Within HSE06, MoIBr2 (Cmcm, No. 63) is found to have a cell volume (Z = 4) of 632.0 Å³.
BaSrCuGe (barium strontium copper germanide) (R3m, No. 160) was studied in r2SCAN+rVV10, where its cell volume (hexagonal axes, 12 atoms) equals 415.3 Å³.
Within PET-OMAD-S (machine-learned potential), YScO4 (yttrium scandium oxide) (Cm, No. 8) is found to have a cell volume (Z = 2) of 138.4 Å³ and a volume per atom of 11.53 Å³.
Within GFN1-xTB (tight binding), GaB5N3P3 (Amm2) is found to have a cell volume of 337.8 Å³ and a number of atoms in the cell of 24.
Within PBEsol, α-PbO2-type germanium(IV) oxide is found to have a cell volume of 111.0 Å³ and a number of atoms in the cell of 12.
Within HSE06+D3, Mn3HTe2Br (P222_1, No. 17) is found to have a cell volume of 322.1 Å³, a number of atoms in the cell of 14 and a volume per atom of 23.01 Å³.
Zr2NbN3 (zirconium niobium nitride) (P-3m1, No. 164) was studied in PBEsol, where its cell volume (Z = 1) equals 67.98 Å³ and its volume per atom equals 11.33 Å³.
Within r2SCAN+rVV10, Fe4Se3Br2 (P4) is found to have a cell volume of 422.1 Å³ and a number of formula units Z of 2.